First-principles data

We ran PBEsol on Li₂HgGeTe₂S₂ [C2, #5] and found that its crystal density is 4.946 g/cc, its average nearest-neighbor distance is 2.433 Å, its lattice parameter a is 8.510 Å, its lattice parameter b is 11.24 Å, its length of lattice vector c is 5.878 Å and its interaxial angle β in the conventional cell is 133.6 degrees.

When Sr2BN2Br [R-3m] is calculated with r2SCAN, the E_f is -1.61 eV/atom.

When Na2LiGaAs2 [Cmce] is calculated with r2SCAN, the distance between the nearest gallium and arsenic atoms is 2.52 Å, the distance between the nearest lithium and arsenic atoms is 2.62 Å and the distance between the nearest sodium and arsenic atoms is 3.01 Å.

We ran HSE06 with r2SCAN's spin-orbit shift on the 2D heterostructure ZrSe₃/PdS₂ and found that its theoretical energy gap of the bottom layer is 2.21 eV and its theoretical energy gap of the top layer is 1.22 eV.

When La3CuGeS7 [P63] (at 600 K) is calculated with r2SCAN, the Λ_median of heat-carrying phonons is 26 nm, the v_median of heat-carrying phonons is 2.4 km s⁻¹ and the κ-weighted median phonon relaxation time is 8.4 ps.

When the Mo_Nb defect in copper niobium oxide Cu₃Nb₂O₈ [P-1, #2] (1 in 4) is calculated with PBEsol (remark: not the ground state), the average DOS within approximately ±0.4 eV of the Fermi level is 0.288 states/eV per atom, the electron spin polarization in an energy window around E_F is -44.50 %, the net magnetic moment of the simulation cell (spin only) is 4.961 μB and the highest spin moment of any atom is 0.565 μB.

When the CoSbS (110) surface [P2₁3, #198] (2 Sb termination above CoSbS, from the bulk band edges) is calculated with HSE06, the surface electron affinity (EA) is 3.58 eV.

We ran r2SCAN+U on the zinc indium chromium oxide ZnIn₂CrO₆ [P1, #1] and found that its mean atoms-in-molecules (AIM) basin volume for Zn is 9.3 Å^3, its mean atoms-in-molecules (AIM) basin volume for In is 11.8 Å^3, its mean atoms-in-molecules (AIM) basin volume for Cr is 7.0 Å^3 and its mean atoms-in-molecules (AIM) basin volume for O is 12.1 Å^3.

When RbAg2ThCl8 [P-1] is calculated with r2SCAN+rVV10 shifted to the HSE06 gap, the direct absorption edge (α = 10 μm⁻¹) is 0.45 eV and the ideal solar conversion efficiency of a 0.5 micron thick PV cell without phonon-assisted absorption is 11.2 %.

We ran r2SCAN with spin–orbit coupling on Y₄N₂Se₂S [C2/m, #12] and found that its intrinsic carrier concentration at 900 K is 3e+15 per cm³.

When the (110) surface of Zr5Te4 [I4/m] is calculated with r2SCAN, the workfunction is 3.57 eV.

When interstitial H in Ga4AsP3 [P-43m] is calculated with r2SCAN with HSE06 band edges, the (+1/-1) CTL above the VBM is 1.11 eV and the (+1/-1) CTL below the CBM is 0.83 eV.

We ran r2SCAN on the (010) facet of La₂Ag₃Ga intermetallic [Pmm2, #25] (LaAgGa termination above LaAg₂) and found that its workfunction is 3.50 eV.

When the barium lanthanum oxide Ba₃La₄O₉ [R3, #146] is calculated with HSE06, the theoretical band gap is 4.40 eV.

We ran Boltzmann equation in PET-MAD, on a structure that the potential relaxed and DFT didn't on AgInSi₂As₄ [I-4, #82] (temperature: 300, grain: 50) and found that its proportion of lattice thermal conductivity due to interband phonon tunnelling at room temperature (Boltzmann transport, machine-learned interatomic potential) is 1.93 %, its fraction of the scattering of heat-carrying phonons arising from four-phonon (4ph) processes at room temperature in a Boltzmann transport calculation with a machine learning interatomic potential (MLIP) is 16.9 %, its thermal-conductivity-weighted median phonon mean free path at room temperature from the BTE with a machine-learning interatomic potential is 87.3 nm, its lattice contribution to the a-axis thermal conductivity at room temperature (MLFF + BTE) is 4.81 W m-1 K-1, its b-axis lattice thermal conductivity at room temperature (machine-learned interatomic potential, phonon BTE) is 4.81 W m-1 K-1 and its MLIP-based BTE lattice thermal conductivity along c at room temperature is 3.88 W m-1 K-1.

We ran r2SCAN+rVV10 with HSE06 band edges on Pm-3m LaAlO3(110) on I-42d ZnGeP2(110) and found that its E_v(film) - E_v(substrate) is -3.40 eV and its E_c(film) - E_c(substrate) is -0.403 eV.

When the scandium zirconium vanadium oxide ScZrV₂O₆ [R3, #146] is calculated with r2SCAN, the E_f is -3.15 eV/atom.

We ran LDA on PtCo4Al5 [P4/m] (remark: doubtful: it includes the strain energy of another functional's geometry) and found that its E_f is -0.73 eV/atom.

When Gd on Ag's site in AgGa2AsSe2 [I-4m2] (in the growth that favours it most) is calculated with r2SCAN+rVV10 with HSE06 band edges (remark: further charges may be stable), the defect formation energy at the valence band maximum (q = 0) is 2.56 eV.

We ran TM on Ru4ZnGa5 [P4/mmm] (remark: doubtful: it includes the strain energy of another functional's geometry) and found that its E_f is -0.34 eV/atom.

When C on O's site in Ga2O3 [Pbcn] (site 8d at 0.15 0.39 0.4) is calculated with r2SCAN with HSE06 band edges (remark: further charges may be stable), the 0–0 transition energy for hole capture starting from charge state 0 is 2.69 eV, the E_rel (h⁺ capture at q = 0) is 1.11 eV, the average phonon energy for hole capture in charge state 0 is 61 meV, the lower bound on the Huang–Rhys factor S for hole capture in charge state 0 is 18.2, the ΔE_b (classical, nonradiative hole capture, q = 0) is 0.57 eV and the emission peak energy for radiative hole capture in charge state 0 is 1.58 eV.

When PbOs(PO₄)₂ [C2/m, #12] is calculated with r2SCAN, the Os-site μ_spin magnitude (incl. SOC) is 0.91 μB.

When ZrSi₂(001) deposited on Y₂O₃(110) is calculated with r2SCAN+rVV10, the minimum distance across the interface d_min is 1.78 Å and the interfacial dipole is 2.58 eV.

We ran r2SCAN+rVV10 on 54HfO₂–22.6La₂O₃–18.2Al₂O₃–5.1Ta₂O₅ glass (mol%) (remark: a learned potential made the glass) and found that its mean Z*_Al is 2.87 e, its mean Z*_Hf is 4.74 e, its mean Z*_La is 4.19 e, its mean Z*_O is -2.36 e and its mean Z*_Ta is 5.29 e.